Calculated properties

compound	symmetry	case	method	remark	result
F6Hg2Pd	P4_2/mnm	-	r²SCAN	-	hull distance 44 meV/atom; atomisation energy per atom 2.65 eV per atom; theoretical density 7.27 g/cm^3; heat of formation with spin-orbit effects included -1.489 eV per atom
Al9Ir2Sr	P6/mmm	-	r²SCAN	-	average interband dielectric loss factor ε″ over the 800–2500 nm band 12
BiGe2Y2	P4/mbm	-	r²SCAN	-	CIELAB lightness L* 78; CIE a* -5; yellowness (b*) 6; chroma (C*ab) 8
CrPt12Zn3	P4/mmm	-1.5% biaxial strain in the (001) plane	HSE06	-	calculated energy gap 0.00 eV
BaCrF5	P212121	(010) surface, ending in half a plane of F over BaCrF, F, half a plane of F and F, from the bulk band edges	r2SCAN+U	-	surface ionisation energy 7.09 eV
F6FrInMg	Imma	-	r²SCAN	-	volume 17.0 Å³ per atom
C17H14O4	P-1	-	r2SCAN+rVV10 shifted to the HSE06 gap	-	calculated excess of the optical onset over the energy gap 0.06 eV; lowest photon energy with direct absorption coefficient α_dir ≥ 10 μm⁻¹ 2.78 eV; α at 589 nm (direct transitions only) 0.00 per μm; η_max of an ideal 0.5 μm thick solar cell (direct transitions only) 9.1 %
CuSnTi2	P4/mmm	-	r²SCAN	-	magnitude of ms(Ti) with SOC 0.96 μB
ordered NbSe0.75S0.25	P-6m2	at 15 GPa	r²SCAN	without LO-TO splitting	highest-frequency Γ mode without LO–TO splitting 407 cm^-1
CoSSb	Pbca	-	r2SCAN + spin-orbit coupling	The undoped crystal's own electrons and holes change the coefficient by 10 μV/K or more up to 10¹⁹ per cm³ at 600 K and up to 10²⁰ at 900 K, and the second set's often at heavier doping and lower temperature too. Those values, of which some even have their sign reversed, hang on the gap, and on giving electrons and holes the same relaxation time. r2SCAN usually makes a gap too narrow. HSE06 gives these bands a gap of 1.32 eV	undoped thermopower at 300 K with ∇T along c 736 μV K⁻¹; undoped thermopower at 600 K with ∇T along c 220 μV K⁻¹; undoped thermopower at 900 K with ∇T along c 57 μV K⁻¹
Bi(0001) on ZnO(11−20) (wurtzite structure)	-	-	r2SCAN+rVV10	this method failed a lab check: a work of adhesion's change between two substrates	interface separation energy 0.57 J/m2; work of adhesion (capped at twice the metal surface energy) 0.57 J/m2
Cl6InNaTi	P312	-	r2SCAN+U+rVV10	-	Vzz(Cl) 9.88 ×10²¹ V/m²; (Vxx − Vyy)/Vzz at the Cl site 0.30; Cl NQCC (absolute value) 19.5 MHz; highest nuclear quadrupole resonance frequency of chlorine 9.91 MHz
ordered Ba0.5Ca0.5PdP	P-3m1	-	r²SCAN	-	Ca NQCC (absolute value) 0.725 MHz; highest nuclear quadrupole resonance frequency of calcium 0.155 MHz; Vzz(P) -4.44 ×10²¹ V/m²; (Vxx − Vyy)/Vzz at the P site 0.00
CoO	P63/mmc	-	r2SCAN+U	-	magnetization 0.00 T
CLi2O7PTl	P2_1/m	-	r²SCAN	-	average atomic basin volume of lithium from Bader analysis 3.6 Å^3; average atomic basin volume of thallium from Bader analysis 15.8 Å^3; average atomic basin volume of carbon from Bader analysis 3.5 Å^3; average atomic basin volume of phosphorus from Bader analysis 2.8 Å^3; average atomic basin volume of oxygen from Bader analysis 16.5 Å^3
AgF12Nb2	P-1	-	r2SCAN+rVV10	-	magnetization 0.056 T